Simulation summary

Be<sub>2</sub>SeS (P-4m2, no. 115) was studied in hybrid DFT (HSE06), where its ΔH<sub>f</sub> equals -1.05 eV per atom.